Simulation summary

* Ga2AsSb [P3m1]: PET-MAD-S 1.6 (machine-learned potential) unit cell volume 103.4 Å³, number of formula units Z 1, volume per atom 25.86 Å³
* Mo$_2$VTe$_6$ [C2/m]: r2SCAN+rVV10 unit cell volume 474.0 Å³, number of formula units Z 2
* TaVAl [Imma]: GGA-PBEsol unit cell volume (12 atoms) 181.5 Å³
* MgZnTc2O6 [R3]: r²SCAN unit cell volume (hexagonal axes) 318.6 Å³, number of atoms in the cell 30, volume per atom 10.62 Å³
* PtPdGe$_2$ [Pmc2$_1$]: DFT-LDA unit cell volume (Z = 2) 126.5 Å³
* PbCdSn$_2$Se$_4$ [Cccm]: PET-OMAD-S (machine-learned potential) unit cell volume 827.3 Å³, number of atoms in the cell 32, volume per atom 25.85 Å³
* AgGa2AsS2 [P-4m2]: HSE unit cell volume 266.9 Å³, number of formula units Z 2
* Ti5MoN6 [P-62m]: PET-OMat-S (machine-learned potential) unit cell volume 117.2 Å³, number of atoms in the cell 12
* NaSbO$_3$ [Cmcm]: r²SCAN unit cell volume 235.6 Å³, number of formula units Z 4
* FeNi$_3$ [I4/mmm]: GGA-PBE unit cell volume 88.86 Å³, number of formula units Z 2, volume per atom 11.11 Å³
* Ca$_2$HfNbSb$_4$ [P2/m]: HSE unit cell volume 214.6 Å³, number of formula units Z 1
* zinc-blende MgO: GGA-PBE unit cell volume 98.12 Å³, number of formula units Z 4